Calculated properties

Zr3NbAl2C2 (P3m1), (11-20) surface, 6.5 Å film
functional: PBEsol
electronic DOS in a window of about ±0.2 eV centered on the Fermi energy: 0.630 states/eV per atom

EuMg2Si2 (I4/mmm)
functional: r²SCAN
Im ε_inter at ħω = 0.5 eV: 41
Im ε_inter at ħω = 0.75 eV: 24
Im ε_inter at ħω = 1 eV: 15
Im ε_inter at ħω = 1.25 eV: 9.9
Im ε_inter at ħω = 1.5 eV: 10
Im ε_inter at ħω = 2 eV: 15

Y2MnRu3 (R-3m)
functional: r²SCAN
cell volume per atom: 17.8 Å^3/atom

Zn4MnSe4Te (I-4)
functional: HSE06
enthalpy of formation: -0.85 eV/atom

C13H22N2O2 (P-1)
functional: HSE06
calculated band-gap energy: 6.07 eV

MgCuAu4Zn2 (R-3m)
functional: r²SCAN
wavelength of the dip in R(λ): 520 nm
reflectivity at the dip: 60 %

La3AlCrSe7 (P1)
functional: r²SCAN+rVV10
net spin moment: 0.00 μ_B/atom

CuAl2 (I4/mmm)
functional: r²SCAN
small-sphere absorption in water over the 400–700 nm range: 8.4 μm²/μm³
small-sphere absorption in water over the 700–1350 nm range: 0.88 μm²/μm³

AuIrS2 (P2/c)
functional: r²SCAN shifted to the HSE06 gap
long-wavelength refractive index: 3.41
optical permittivity ε_opt: 11.6
RI at 589 nm: 4.16
zero-frequency electronic birefringence Δn(0): 0.250
589 nm birefringence: 0.621
direct absorption onset at α = 1 μm⁻¹: 1.33 eV

K2Nd(NO3)5·2H2O (Fdd2)
functional: r²SCAN
CBM effective mass: 20.00 m0

Sr4CaO5 (I4/m), interstitial O
functional: HSE06
remark: further charges may be stable
(0/2-) charge transition level above the VBM: 3.22 eV
(0/2-) charge transition level below the CBM: 1.67 eV

Sr2Ca6P (Fm-3m)
functional: r²SCAN
Im ε_inter at ħω = 0.5 eV: 44
Im ε_inter at ħω = 0.75 eV: 58
Im ε_inter at ħω = 1 eV: 18
Im ε_inter at ħω = 1.25 eV: 10
Im ε_inter at ħω = 1.5 eV: 8.0
Im ε_inter at ħω = 2 eV: 5.8

NiV2O6 (P-1), at 300 K
functional: r²SCAN+U
lattice contribution to the thermal conductivity: 5.8 W/(m K)
isotopically pure lattice thermal conductivity: 5.8 W/(m K)
lattice thermal conductivity at a crystallite size of 100 nm: 4.2 W/(m K)
lattice thermal diffusivity α_L: 2.1 mm²/s
constant-volume heat capacity: 2.75 MJ/(m³ K)
anharmonic phonon linewidth as a percentage of phonon frequency (weighted by heat capacity): 1.7

SrCaIr3Rh (R-3m), R-3m order with 75% unlike pairs
functional: PBEsol
cell volume per atom: 18.0 Å^3/atom

LaRh3Si2 (Imma), neutral Si vacancy, Si-rich
functional: r²SCAN
ΔE_f without atomic relaxation: 3.61 eV
total magnetic moment change ΔM: 0.0 μ_B

Li5Cu(PO4)2 (Pm)
functional: r²SCAN
CBM effective mass: 0.58 m0

RhPdAs (P4/nmm)
functional: r²SCAN
remark: metallic, and in good metals electrons carry most of the heat
Wiedemann–Franz estimate of the electron thermal conductivity in PBEsol at 300 K: 29 W/(m K)
Pugh's ratio B/G: 3.85
compressional wave velocity: 4.70 km s⁻¹
transverse sound velocity: 2.07 km s⁻¹
Debye-averaged speed of sound: 2.33 km s⁻¹
Debye temperature (Θ_D): 278 K
minimum lattice thermal conductivity κ_min: 0.79 W/(m K)

PrSb3S6 (P21/m)
functional: HSE06
remark: 4f levels left out
calculated smallest direct band-gap energy E_g,dir: 1.56 eV
calculated energy gap including spin-orbit interaction: 1.49 eV

BiInO3 (Pna21), (110) surface, ending in half a plane of Bi over half a plane of O, half a plane of Bi and 2 O, from the bulk band edges
functional: HSE06
surface electron affinity (EA): 1.94 eV

C2H10As2N2O4 (C2/c)
functional: HSE06
calculated band-gap energy: 4.77 eV

Fm-3m SrF2(111) on F-43m GaAs(111)A, fit 3
functional: r²SCAN+rVV10
W_sep: 0.624 J/m^2
d_min (film–substrate): 2.18 Å
interface dipole (ID): -1.18 eV

Rb3K11(Se3)(PO4)4 (P1), (120) surface
functional: r²SCAN
surface energy σ: 0.34 J/m^2

Ca6Ag5Si (Cmmm)
functional: r²SCAN
ρλ along the worst axis: 19.2 ×10⁻¹⁶ Ω m²

Mn2CuAl3 (P4/mmm)
functional: r²SCAN
calculated band-gap energy: 0.00 eV